Simulation summary

According to r2SCAN+rVV10, C12H8Ag3N3O7 (space group P-1) has an energy above hull of 361 meV/atom, a cohesive energy of 4.95 eV/atom and a density of 2.92 g/cm³. At the r2SCAN+rVV10 level, CuVO(SeO3)2 (space group P2_1/c) shows an energy above hull of 15 meV/atom, a cohesive energy of 4.45 eV/atom and a density of 4.45 g/cm³. At the r2SCAN+rVV10 level, K2BeSnSe4 (space group I-4) shows an energy above hull of 27 meV/atom, a cohesive energy of 3.50 eV/atom, a density of 3.90 g/cm³ and a formation energy with spin-orbit coupling of -0.996 eV/atom. According to r2SCAN, SrCdPF (space group P4/nmm) has an energy above hull of 39 meV/atom, a cohesive energy of 3.80 eV/atom and a density of 5.13 g/cm³. According to r2SCAN, Fe2TiGa (space group P4/mmm) has an energy above hull of 93 meV/atom, a cohesive energy of 4.41 eV/atom and a density of 7.31 g/cm³. At the r2SCAN level, BaTa2N4 (space group Cc) shows an energy above hull of 34 meV/atom, a cohesive energy of 6.58 eV/atom, a density of 6.80 g/cm³ and a formation energy with spin-orbit coupling of -1.273 eV/atom. At the r2SCAN level, BaCu3O4 (space group Cmmm) shows an energy above hull of 11 meV/atom, a cohesive energy of 4.44 eV/atom and a density of 5.45 g/cm³. According to r2SCAN+rVV10, In2ZrBr6 (space group P4/mnc) has an energy above hull of 6 meV/atom, a cohesive energy of 3.48 eV/atom and a density of 4.70 g/cm³. According to r2SCAN+rVV10, AgIn4AlSe8 (space group P-42m) has an energy above hull of 12 meV/atom, a cohesive energy of 3.47 eV/atom and a density of 5.26 g/cm³. Measurements on LiTiO2 (Fm-3m) find a density of 3.8 g/cm³ (powder, cubic, disordered Li and Ti). At the r2SCAN+U level, LiTiO2 (space group P-1) shows an energy above hull of 23 meV/atom and a density of 3.80 g/cm³. At the r2SCAN+rVV10 level, C14H8Cl3N3O5Pb (space group P-1) shows an energy above hull of 399 meV/atom, a cohesive energy of 5.02 eV/atom, a density of 2.52 g/cm³ and a formation energy with spin-orbit coupling of -0.236 eV/atom. At the r2SCAN+U level, CaVSi4O10 (space group P4/ncc) shows an energy above hull of 66 meV/atom and a density of 2.89 g/cm³. According to r2SCAN+rVV10, C6H2Cl3OTl (space group C2/c) has an energy above hull of 316 meV/atom, a cohesive energy of 4.86 eV/atom, a density of 3.42 g/cm³ and a formation energy with spin-orbit coupling of -0.231 eV/atom. At the r2SCAN+rVV10 level, Be(H2PO2)2 (space group P4_12_12) shows an energy above hull of 32 meV/atom, a cohesive energy of 4.35 eV/atom and a density of 1.94 g/cm³. According to r2SCAN+rVV10, Ba3Se2S (space group Immm) has an energy above hull of 6 meV/atom, a cohesive energy of 4.93 eV/atom and a density of 4.77 g/cm³. Experimentally, MnF3 (triclinic, distorted rhombohedral, P-1) has a density of 3.66 g/cm³ (powder, X-ray diffraction). According to r2SCAN+U, MnF3 (space group Pbam) has an energy above hull of 13 meV/atom and a density of 3.33 g/cm³. According to r2SCAN+rVV10, BaCaTe2 (space group R3m) has an energy above hull of 80 meV/atom, a cohesive energy of 4.30 eV/atom, a density of 4.82 g/cm³ and a formation energy with spin-orbit coupling of -1.933 eV/atom. At the r2SCAN+rVV10 level, CsZnNpTe3 (space group Cmcm) shows an energy above hull of 0.0 meV/atom, a cohesive energy of 3.64 eV/atom, a density of 6.13 g/cm³ and a formation energy with spin-orbit coupling of -1.082 eV/atom. At the r2SCAN+U level, Li6Cr2O7 (space group P-1) shows an energy above hull of 25 meV/atom and a density of 3.26 g/cm³. According to r2SCAN+rVV10, AgTaO(SeO3)2 (space group Cmcm) has an energy above hull of 0.0 meV/atom, a cohesive energy of 4.85 eV/atom, a density of 6.15 g/cm³ and a formation energy with spin-orbit coupling of -1.492 eV/atom. According to r2SCAN, YAg3P2S8 (space group C2/c) has an energy above hull of 0.0 meV/atom, a cohesive energy of 3.76 eV/atom and a density of 3.89 g/cm³. As measured, LaMg2H7 (P41212) has a density of 3.349 g/cm³. At the r2SCAN level, LaMg2H7 (space group P41212) shows an energy above hull of 0.0 meV/atom, a cohesive energy of 2.80 eV/atom and a density of 3.38 g/cm³. At the r2SCAN level, CsAgH2 (space group I-42d) shows an energy above hull of 10 meV/atom, a cohesive energy of 2.19 eV/atom and a density of 5.15 g/cm³. At the r2SCAN+rVV10 level, Fr6Cl5 (space group C2/m) shows an energy above hull of 63 meV/atom, a density of 4.69 g/cm³ and a formation energy with spin-orbit coupling of -1.999 eV/atom.